DFT results

r2SCAN meta-GGA predicts that double perovskite Ba2HoNbO6 has a B_0 of 153 GPa.

GGA-PBEsol gives PbCdSn2Se4 in Pmmm a B_0 of 58 GPa.

r2SCAN meta-GGA gives lithium palladium hydride (LiPd3H4) in Pbam, no. 55 a B_0 of 90 GPa.

GGA-PBE gives intermetallic LiIn in Fd-3m, no. 227 a B_0 of 33 GPa. As measured, it has a bulk modulus of 39 GPa (NaTl type).

r2SCAN meta-GGA gives intermetallic TbAl in Pm-3m, no. 221 a B_0 of 67 GPa.

r2SCAN+U gives nickel rhodium niobium oxide (NiRhNbO6) in P42nm, no. 102 a B_0 of 197 GPa.

r2SCAN meta-GGA predicts that Cs2SiB4O9 in C2 has a B_0 of 41 GPa.

r2SCAN meta-GGA predicts that YAgScGaO5 in P31m, no. 157 has a B_0 of 152 GPa.

r2SCAN meta-GGA predicts that Pb3O(OH)2I2 in C2/m has a B_0 of 16 GPa.

r2SCAN+rVV10 gives YBe[BO3(OH)](OH) in P21, no. 4 a B_0 of 87 GPa.

r2SCAN meta-GGA predicts that TiZn in P4/mmm has a B_0 of 116 GPa.

r2SCAN meta-GGA gives intermetallic Rh5Pt7 in C2/m, no. 12 a B_0 of 242 GPa.